Computed values

Formula, Space group, Case, Theory, Remark, Result
VS3O9, Cc, -, r2SCAN+U, -, E_above_hull 89 meV per atom; mass density 2.69 g/cm^3
Tl(0001) bonded to C-terminated W2C(110), -, -, r2SCAN+rVV10, -, work of interfacial separation per unit area 1.38 J/m^2; work of adhesion Wad (at most 2γ_metal) 0.938 J/m^2; angle of contact 0 degrees; interfacial spacing d 2.25 Å
Sc3Pd2Zn7, C2/m, "Pt substituting for Pd, 1 in 6", DFT-PBEsol, -, energy of substitution -0.27 eV
ZnBe2Te3, Cc, -, HSE06+D3, -, volume per atom 23.2 Å3/atom
Sr2CoIrO6, P-1, -, DFT-HSE06, -, max abs(m) in Co atomic spheres 2.64 Bohr magnetons; max abs(m) in Ir atomic spheres 1.23 Bohr magnetons; max abs(m) in O atomic spheres 0.21 Bohr magnetons
Be(H2PO2)2, P41212, "point defect V_H, Wyckoff site 8b, x = 0.01, y = 0.16, z = 0.19, at equilibrium with the host's decomposition phases", r2SCAN+rVV10 with HSE06 band edges, -, defect formation energy at mid-gap 1.65 eV
CaZrN2, R-3m, -, DFT-HSE06, -, calculated direct gap Eg^dir 2.13 eV; mass density 5.02 g/cm^3; energy relative to competing phases -152 meV per atom
Sc3ZrAg2, P4/mmm, -, DFT-r2SCAN, -, formation energy -0.17 eV per atom
Mg2Pt6B, P4/mmm, "neutral O interstitial, 36-atom cell", DFT-r2SCAN, -, electronic density of states near the Fermi level (within about 0.4 eV) 0.556 states/eV per atom
Cu2MgSiSe4, I-42m, -, DFT-r2SCAN, signs depend on the cell's orientation, electro-optic tensor element r41 1.54 pm/V; electro-optic tensor element r63 1.16 pm/V
wurtzite-stannite Cu2MgSiS4, -, "point defect Li_Mg, defect formation energy minimized over growth conditions", r2SCAN with HSE06 band edges, -, defect formation energy at mid-gap -0.49 eV
Ca4Ta2O9(10-2) surface, P21/c, "terminated by 2 O over O, from the bulk band edges", DFT-r2SCAN, -, E_vac − E_VBM 6.64 eV